Simulation summary

formula	space group	method	remark	magnetic moment [μB per formula unit]
monoclinic Ni6PtMn2	C2/m, #12	PBEsol	another spin order may be lower	9.40
tetragonal Cd2Cu4MnMg	P4/mmm, #123	PBEsol	-	0.00
orthorhombic FeNa4B2O6	Pnnm, #58	PBE+U	another spin order may be lower	4.00
rhombohedral Rh3Lu2Ge	R-3m, #166	r²SCAN	-	0.00